Ga1 Ge1 Sb1 (space group P-3m1, no. 164) (at 600 K) was studied in r2SCAN+rVV10, where its cubic forces at classical thermal displacements percent of harmonic equals 24, its four phonon percent of heat carrying phonons scattering equals 22 and its tunnelling percent of conductivity equals 1.